Computed values

| formula | space group | system | method | G₀W₀(HSE06) fundamental gap [eV] | minimum spin-conserving direct band gap (HSE06+G0W0) [eV] | exchange splitting of the conduction band minimum from G0W0 on top of HSE06 [eV] | splitting between majority- and minority-spin valence band edges in HSE06-based G0W0 [eV] |
|---|---|---|---|---|---|---|---|
| F5HMn3 | Pmn2_1 | start: HSE06 | G₀W₀@HSE06 | 7.29 | 7.59 | 0.00 | 0.00 |